When InZr3B in Pm-3m is calculated with r²SCAN, the orbital-resolved DOS at E_F for Zr 4d (eV⁻¹ per Zr atom) is 0.85, the orbital-resolved DOS at E_F for In 5s (eV⁻¹ per In atom) is 0.00, the orbital-resolved DOS at E_F for In 5p (eV⁻¹ per In atom) is 0.015 and the orbital-resolved DOS at E_F for B 2p (eV⁻¹ per B atom) is 0.088.
When ZrIr6Al in P4/mmm (-1% uniaxial strain along [001]) is calculated with GGA-PBEsol, the average volume per atom is 14.6 Å^3/atom.
When tantalum monoxide in Pm-3m is calculated with r²SCAN, the enthalpy of formation is -2.16 eV per atom.
When amorphous Ga28Ge28Se44 is calculated with r2SCAN+rVV10 (remark: a learned potential made the glass; this method failed its lab check; its conductivities tend to be low), the κ_AF(100 K) is 0.214 W/m-K, the κ_AF(150 K) is 0.236 W/m-K, the κ_AF(200 K) is 0.245 W/m-K, the κ_AF(250 K) is 0.250 W/m-K, the κ_AF(400 K) is 0.255 W/m-K and the κ_AF(500 K) is 0.257 W/m-K.
We ran GW (G₀W₀@r2SCAN) on SnC2N2Se2 in P-1 and found that its calculated minimum direct energy gap is 3.553 eV.
We ran r²SCAN on SnZn2GeAs4 in I-4 and found that its density is 5.40 g cm⁻³, its energy relative to the most stable decomposition products is 6 meV atom⁻¹ and its E_coh per atom is 2.93 eV per atom.
We ran r2SCAN+U on FeMnLa2O6 in P-1 and found that its log-log slope of magnetic moment versus volume is 0.18 and its bulk modulus (K) is 168 GPa.
When ferroelectric orthorhombic HfO2(100) deposited on orthorhombic MgTi2O5(110) is calculated with r2SCAN+rVV10 with HSE06 band edges, the E_v(HfO2) - E_v(MgTi2O5) is 0.0164 eV and the E_c(HfO2) - E_c(MgTi2O5) is 1.61 eV.